| formula | symmetry | method | result |
|---|---|---|---|
| Sr2CaRh4Sb3 | P-4m2 | r2SCAN meta-GGA | states at Fermi level with spin-orbit coupling 0.65 per eV per atom |
| Rb2Y2US6 | C2/m | r²SCAN+rVV10 shifted to the HSE06 gap | refractive index at long wavelengths 2.03; electronic permittivity 4.14; refractive index at 589 nm 2.10; birefringence at long wavelengths 0.136; birefringence at 589 nm 0.164; Abbe number 20 |
| C16H12N8S2 | P-1 | r²SCAN + spin-orbit coupling | valence spin splitting 0.00 meV; valence spin splitting coefficient α 0.00 eV Å; conduction spin splitting 0.00 meV; conduction spin splitting coefficient α 0.00 eV Å |
| W2O3(PO4)2 | Pnnm | r2SCAN meta-GGA | calculated least direct gap with spin-orbit coupling 2.84 eV |